orthorhombic MgNi2P [Pnma]; r²SCAN; total magnetic moment per formula unit 0.00 μ_B
cadmium cobaltite spinel; PBE+U; total magnetic moment per formula unit 0.00 μ_B
orthorhombic MgIrRuFeC [Pmmm]; PBEsol+SOC (remark: not the ground state); total magnetic moment per formula unit 2.54 μ_B
tetragonal KNa(N3)2 [P4/mcc]; r²SCAN; total magnetic moment per formula unit 0.00 μ_B
Pb2NiF6 [Cmce]; PBE+U (remark: another spin order may be lower); total magnetic moment per formula unit 2.00 μ_B
tetragonal MnCoCuAl [P4mm]; PBEsol (remark: not the ground state); total magnetic moment per formula unit 4.52 μ_B
rhombohedral Ba4Pt2Se [R-3m]; r2SCAN+rVV10; total magnetic moment per formula unit 0.00 μ_B
PrNi2Ga3 [Cmcm]; r²SCAN (remark: 4f moments left out); total magnetic moment per formula unit 0.00 μ_B
orthorhombic FeB (iron monoboride) [Cmcm]; r2SCAN+rVV10; total magnetic moment per formula unit 1.92 μ_B
tetragonal V5MoSi2 [P-4m2]; r²SCAN (remark: the magnetic order is undecided); total magnetic moment per formula unit 0.6 μ_B
monoclinic SrLaFeRuO6 [Pc]; r²SCAN; total magnetic moment per formula unit 0.00 μ_B
EuSrSeTe [R3m]; SCAN (remark: another spin order may be lower); total magnetic moment per formula unit 7.00 μ_B
triclinic K6Ni2O7 [P-1]; r²SCAN; total magnetic moment per formula unit 0.00 μ_B
KAuTe [P63/mmc]; PBE+D3; total magnetic moment per formula unit 0.00 μ_B
trigonal HfVS3Te [P3m1]; rev-vdW-DF2 (remark: another spin order may be lower); total magnetic moment per formula unit 1.08 μ_B
K3Ti8Sb6Te4 [R-3m]; r2SCAN+rVV10; total magnetic moment per formula unit 0.09 μ_B
BaY2NiO5 [Immm]; HISS (remark: not the ground state); total magnetic moment per formula unit 2.00 μ_B
rhombohedral La2RuI [R-3m]; r2SCAN+rVV10; total magnetic moment per formula unit 0.00 μ_B
FeZn6 [Fm-3m]; r²SCAN; total magnetic moment per formula unit 0.00 μ_B
L12 TiCo3 [Pm-3m]; EV93 (remark: doubtful); total magnetic moment per formula unit 2.79 μ_B
hexagonal Sc6CoBi2 [P-62m]; r²SCAN; total magnetic moment per formula unit 3.25 μ_B
monoclinic K2MoO4(CO2) [C2]; r²SCAN; total magnetic moment per formula unit 0.00 μ_B
La4AgN2 [Cmcm]; r²SCAN; total magnetic moment per formula unit 0.90 μ_B
cubic titanium disulphide [Fd-3m]; PBE; total magnetic moment per formula unit 0.00 μ_B
tetragonal Y2IrAl8 [P4/mmm]; r²SCAN; total magnetic moment per formula unit 0.00 μ_B
orthorhombic NdCuZn [Pnma]; r²SCAN (remark: 4f moments left out); total magnetic moment per formula unit 0.00 μ_B
double perovskite tricalcium tellurate; HSE06; total magnetic moment per formula unit 0.00 μ_B
monoclinic Mg4CuIn [C2/c]; r²SCAN; total magnetic moment per formula unit 0.00 μ_B
α-manganese(IV) oxide; r2SCAN+rVV10; total magnetic moment per formula unit 0.00 μ_B
orthorhombic AgZn2AlTeS3 [Pmn21]; r²SCAN; total magnetic moment per formula unit 0.00 μ_B
cubic Hf2OsZn [Fm-3m]; PBEsol; total magnetic moment per formula unit 0.00 μ_B
trigonal MnSnTaS6 [P3m1]; LDA (VWN) (remark: another spin order may be lower); total magnetic moment per formula unit 2.93 μ_B